Simulation summary

| crystal | space group | system | theory | remark | surface energy per unit area [J/m²] |
|---|---|---|---|---|---|
| hexagonal La₂O₃(011̄2) | No. 164 | - | r²SCAN | - | 0.87 |
| Mg4AgCu | I422 | (100) surface, 16.2 Å film | HSE06 | doubtful: it includes the strain energy of another functional's geometry | 0.98 |
| In₂Al₃P₄Sb(010) | No. 8 | 4.1 Å film | HISS | doubtful: it includes the strain energy of another functional's geometry | 0.63 |
| diopside (CaMgSi₂O₆) | - | (110) slab | r²SCAN | - | 1.06 |
| Sc-Zn compound Sc₂Zn | No. 139 | (100) slab, 8.1 Å film | PBEsol | - | 1.45 |
| LuFeO₃ orthoferrite(001) | - | 10.1 Å film | optPBE-vdW | doubtful: it includes the strain energy of another functional's geometry | 1.47 |
| strontium calcium fluoride (Sr₂CaF₆) | No. 71 | (031) slab | r2SCAN+rVV10 | - | 0.55 |
| Fr₄OCl₂(100) | No. 139 | 14.5 Å film | N12 | doubtful: it includes the strain energy of another functional's geometry | 0.04 |
| osmium aluminum silicide (Os₃AlSi₂) | No. 164 | (112̄0) slab | r²SCAN | - | 2.17 |
| Mg-Ir-Ag compound Mg₃Ir₂Ag | No. 123 | (110) slab, 4.5 Å film | PBEsol | - | 1.38 |
| magnesium vanadium oxide (MgV₃O₇) | No. 62 | (100) slab, Mg termination above 2 O, O and 2 V | r2SCAN+U | - | 0.65 |
| iron nickel boride (Fe₂NiB) | No. 82 | (101) slab | r²SCAN | - | 2.57 |